Crystal	Space group	Case	Theory	Result
Na2O4SiZn	Pc, No. 7	-	DFT-r2SCAN	shortest Si–O bond length 1.63 Å; shortest Zn–O bond length 1.94 Å; shortest Na–O bond length 2.24 Å
ordered Hf0.5Ti0.5Mn	P4/mmm, No. 123	-	DFT-r2SCAN	reflectance at 450 nm 39 %; reflectance at 550 nm 39 %; reflectance at 633 nm 42 %; reflectance at 650 nm 43 %
Cmcm Nb2B3(010) on P21/c La2SiO5(100)	-	-	r2SCAN+rVV10	closest atomic contact across the interface 2.17 Å; interface dipole potential 2.69 eV
CaCuMg	P4/nmm, No. 129	(100) facet, thickness t = 12.7 Å	DFT-r2SCAN	surface energy γ 0.80 J/m²